Computed values

r2SCAN+SOC gives Ba2Au (Fd-3m) (remark: doubtful: it includes the strain energy of another functional's geometry) a formation enthalpy of -0.56 eV/atom.
r2SCAN+rVV10 predicts that BaBiAs2 (C2/m) has a formation enthalpy of -0.71 eV/atom.
r²SCAN predicts that Y3Zr3NiTe2 (P-62m) has a formation enthalpy of -0.76 eV/atom.
r²SCAN predicts that MgCdZn2S4 (R3m) has a formation enthalpy of -1.10 eV/atom.